DFT results

CaAu8Ga2 (C2/m) | DFT-r2SCAN | convex hull distance ΔE<sub>hull</sub>: 70 meV per atom | atomization energy per atom: 3.46 eV atom⁻¹ | D(E<sub>F</sub>): 0.25 per eV per atom | bare Sommerfeld coefficient: 6.6 mJ/(mol K²) | crystal density: 14.4 g/cc | spin-orbit-corrected formation energy per atom: -0.262 eV atom⁻¹
tetragonal BaSr<sub>2</sub>CaAu intermetallic (P4/mmm, #123) | DFT-r2SCAN | convex hull distance ΔE<sub>hull</sub>: 27 meV per atom | atomization energy per atom: 2.58 eV atom⁻¹ | D(E<sub>F</sub>): 0.88 per eV per atom | bare Sommerfeld coefficient: 10.40 mJ/(mol K²) | crystal density: 3.96 g/cc | spin-orbit-corrected formation energy per atom: -0.358 eV atom⁻¹
monoclinic HfAu<sub>6</sub>Zn<sub>5</sub> intermetallic (P2/m, #10) | DFT-r2SCAN | convex hull distance ΔE<sub>hull</sub>: 44 meV per atom | atomization energy per atom: 3.13 eV atom⁻¹ | D(E<sub>F</sub>): 0.26 per eV per atom | bare Sommerfeld coefficient: 7.4 mJ/(mol K²) | crystal density: 14.27 g/cc | spin-orbit-corrected formation energy per atom: -0.282 eV atom⁻¹
MgCuSi2P4 (I-4) | DFT-r2SCAN | convex hull distance ΔE<sub>hull</sub>: 86 meV per atom | atomization energy per atom: 3.86 eV atom⁻¹ | D(E<sub>F</sub>): 0.60 per eV per atom | bare Sommerfeld coefficient: 11.28 mJ/(mol K²) | crystal density: 2.88 g/cc
Zr2IrAs (P21/m) | DFT-r2SCAN | convex hull distance ΔE<sub>hull</sub>: 55 meV per atom | atomization energy per atom: 6.44 eV atom⁻¹ | D(E<sub>F</sub>): 0.57 per eV per atom | bare Sommerfeld coefficient: 5.40 mJ/(mol K²) | crystal density: 9.75 g/cc | spin-orbit-corrected formation energy per atom: -1.096 eV atom⁻¹
orthorhombic LaPt<sub>2</sub>In<sub>5</sub> intermetallic (Immm, #71) | DFT-r2SCAN | convex hull distance ΔE<sub>hull</sub>: 51 meV per atom | atomization energy per atom: 4.08 eV atom⁻¹ | D(E<sub>F</sub>): 0.33 per eV per atom | bare Sommerfeld coefficient: 6.16 mJ/(mol K²) | crystal density: 9.96 g/cc | spin-orbit-corrected formation energy per atom: -0.661 eV atom⁻¹
YMgCuIn (F-43m) | DFT-r2SCAN | convex hull distance ΔE<sub>hull</sub>: 113 meV per atom | atomization energy per atom: 3.34 eV atom⁻¹ | D(E<sub>F</sub>): 0.32 per eV per atom | bare Sommerfeld coefficient: 3.04 mJ/(mol K²) | crystal density: 5.75 g/cc
rhombohedral nickel platinum germanide (Ni<sub>2</sub>PtGe<sub>4</sub>) (R-3m, #166) | DFT-r2SCAN | convex hull distance ΔE<sub>hull</sub>: 27 meV per atom | atomization energy per atom: 4.63 eV atom⁻¹ | D(E<sub>F</sub>): 0.31 per eV per atom | bare Sommerfeld coefficient: 5.11 mJ/(mol K²) | crystal density: 9.37 g/cc | spin-orbit-corrected formation energy per atom: -0.262 eV atom⁻¹
rhombohedral Y<sub>3</sub>Cu<sub>8</sub>Zn intermetallic (R3m, #160) | DFT-r2SCAN | convex hull distance ΔE<sub>hull</sub>: 72 meV per atom | atomization energy per atom: 3.92 eV atom⁻¹ | D(E<sub>F</sub>): 0.62 per eV per atom | bare Sommerfeld coefficient: 17.5 mJ/(mol K²) | crystal density: 7.38 g/cc
tetragonal calcium lanthanum indium carbide (CaLa<sub>2</sub>InC) (P4/mmm, #123) | DFT-r2SCAN | convex hull distance ΔE<sub>hull</sub>: 89 meV per atom | atomization energy per atom: 4.36 eV atom⁻¹ | D(E<sub>F</sub>): 1.02 per eV per atom | bare Sommerfeld coefficient: 12.05 mJ/(mol K²) | crystal density: 5.33 g/cc
monoclinic barium yttrium nickel telluride (BaYNiTe<sub>3</sub>) (C2/m, #12) | r²SCAN+rVV10 | convex hull distance ΔE<sub>hull</sub>: 79 meV per atom | atomization energy per atom: 4.55 eV atom⁻¹ | D(E<sub>F</sub>): 0.26 per eV per atom | bare Sommerfeld coefficient: 3.72 mJ/(mol K²) | crystal density: 6.07 g/cc | spin-orbit-corrected formation energy per atom: -1.380 eV atom⁻¹
tetragonal Sc<sub>2</sub>Co<sub>2</sub>CuZn<sub>5</sub> intermetallic (P4/mbm, #127) | DFT-r2SCAN | convex hull distance ΔE<sub>hull</sub>: 128 meV per atom | atomization energy per atom: 3.03 eV atom⁻¹ | D(E<sub>F</sub>): 0.56 per eV per atom | bare Sommerfeld coefficient: 13.3 mJ/(mol K²) | crystal density: 6.77 g/cc